Calculated properties

BiIrAs [P2₁/c, no. 14] by HSE06 + SOC -> undoped Seebeck coefficient (best conducting, 300 K) 260 μV/K, undoped Seebeck coefficient (best conducting, 600 K) 169 μV/K, undoped Seebeck coefficient (best conducting, 900 K) 124 μV/K, undoped Seebeck coefficient (second, 300 K) -71 μV/K, undoped Seebeck coefficient (second, 600 K) -72 μV/K, undoped Seebeck coefficient (second, 900 K) -85 μV/K
9M-IrBaO₃ by r2SCAN -> electrons per atom (filled shells, Ba 5p) 5.9, band centre from the Fermi level (filled shells, Ba 5p) -12.31 eV, electrons per atom (filled shells, Ir 5d) 6.7, band centre from the Fermi level (filled shells, Ir 5d) -4.15 eV, electrons per atom (filled shells, O 2p) 5.0, band centre from the Fermi level (filled shells, O 2p) -4.26 eV